Simulation summary

crystal & symmetry & functional & remark & result \\
\hline
TaW2ZrSeS7 & Pm, No. 6 & r²SCAN+D3(BJ) & - & unit-cell volume 236.3 Å³; number of formula units Z 1; volume per atom 19.69 Å³ \\
manganese platinum oxide MnPtO4 & I41md, No. 109 & GGA-PBEsol & - & unit cell volume 238.0 Å³; number of formula units Z 4; volume per atom 9.916 Å³ \\
InSbO3 & R3m, No. 160 & r²SCAN & - & unit cell volume (hexagonal axes, 15 atoms) 236.8 Å³ \\
Na2Ga2STe3 & P3m1, No. 156 & rVV10 & - & volume of the conventional unit cell 257.2 Å³; number of formula units Z 1 \\
sodium silicide NaSi & Pm-3m, No. 221 & PET-MAD-S 1.6 (machine-learned potential) & - & unit cell volume 40.70 Å³; number of atoms in the cell 2 \\
WPt8 intermetallic & I4/mmm, No. 139 & r²SCAN & - & cell volume (Z = 2) 274.9 Å³ \\
uranium hafnium nitride UHf2N2 & R-3m, No. 166 & r²SCAN & - & volume of the unit cell (hexagonal axes, 15 atoms) 227.8 Å³; volume per atom 15.19 Å³ \\
niobium molybdenum nitride NbMoN2 & P63/mmc, No. 194 & MACE-MPA-0 (machine-learned potential) & - & conventional cell volume (8 atoms) 83.13 Å³; volume per atom 10.39 Å³ \\
magnesium cadmium zinc sulfide MgCdZn4S6 & Cm, No. 8 & GGA-PBEsol & - & unit cell volume 494.8 Å³; number of atoms in the cell 24 \\
aluminum indium tin oxide AlIn3SnO8 & Cm, No. 8 & GGA-PBEsol & - & conventional cell volume 353.2 Å³; number of formula units Z 2; volume per atom 13.58 Å³ \\
LiIrIn2 & Fm-3m & r²SCAN & - & conventional cell volume 272.9 Å³; number of atoms in the cell 16 \\
XeC2O4F2 & C2/m, No. 12 & SCAN+rVV10 & - & unit-cell volume (18 atoms) 288.9 Å³ \\
CoRuPd4Al6 intermetallic & I4/mmm, No. 139 & HISS & doubtful: the cells may be in different spin or electronic states, so their differences needn't come from the stated change & volume of the unit cell 322.8 Å³; number of formula units Z 2 \\
TiCoRhBe intermetallic & F-43m, No. 216 & r²SCAN & - & unit cell volume 188.0 Å³; number of formula units Z 4 \\
MgSnO3 & Pm-3m & GGA-PBEsol & - & volume of the conventional unit cell 63.48 Å³; number of atoms in the cell 5 \\
rubidium hydride RbH & P63/mmc, No. 194 & r²SCAN+D4 & - & unit cell volume (Z = 2) 103.7 Å³ \\
Ca2MgAu3Al4 intermetallic & P-4m2, No. 115 & r²SCAN & - & unit cell volume 205.2 Å³; number of atoms in the cell 10 \\
rock-salt PbTe & - & rVV10 & - & cell volume 287.1 Å³; number of atoms in the cell 8; volume per atom 35.89 Å³ \\
Zr3Ta3Al2 & R32 & BEEF-vdW & - & unit cell volume (hexagonal axes, Z = 3) 464.2 Å³; volume per atom 19.34 Å³ \\
calcium tungsten oxide CaWO4 & P2/c, No. 13 & r²SCAN & - & cell volume V 152.5 Å³; number of formula units Z 2 \\
hexagonal Mg3BN3 & - & MACE-MPA-0 (machine-learned potential) & - & cell volume V (Z = 2) 177.0 Å³ \\
K2YbCl4 & I4/mmm & rMS-RPBEl & - & conventional cell volume 478.3 Å³; number of atoms in the cell 14 \\
lithium cobalt manganese oxide LiCoMnO4 & P4322, No. 95 & r²SCAN & - & cell volume V (28 atoms) 257.6 Å³ \\
Si5Ge2Sn3 & R3m & GGA-PBEsol & - & cell volume (hexagonal axes) 731.4 Å³; number of formula units Z 3 \\
Mn3Fe3BP2 & P-62m, No. 189 & GGA-PBE & - & unit-cell volume 96.39 Å³; number of formula units Z 1 \\
auricupride (AuCu3) & - & PBE+D3 & - & cell volume 51.21 Å³; number of atoms in the cell 4; volume per atom 12.80 Å³ \\
cobalt nickel boride CoNiB & Fmmm, No. 69 & SevenNet-0 (machine-learned potential) & - & cell volume (24 atoms) 209.6 Å³ \\
Cd4Mg3S2Se5 & R3m & r²SCAN & - & unit-cell volume (hexagonal axes) 887.8 Å³; number of atoms in the cell 42 \\
Zn2GeSiN4 & I-4, No. 82 & r²SCAN & - & cell volume 172.6 Å³; number of formula units Z 2 \\
Cu2MnSiSe4 & I-42m, No. 121 & r²SCAN+rVV10 & - & volume of the conventional unit cell (16 atoms) 341.8 Å³ \\
Cs2NiF5 & P4/mmm & r²SCAN & - & cell volume 166.8 Å³; number of atoms in the cell 8 \\
CaMgAg intermetallic & I4mm, No. 107 & TM & - & unit cell volume (6 atoms) 142.8 Å³; volume per atom 23.80 Å³ \\